Co2Ni4B (space group P2/c, #13) by r2SCAN (remark: the magnetic order is undecided) -> maximum on-site magnetic moment 2.01 μ_B, μ_0M_s 0.85 T, modulus of the electron spin polarization P(E_F) 54 %, FM stabilisation energy against the most favourable competing order 0.0 meV per magnetic atom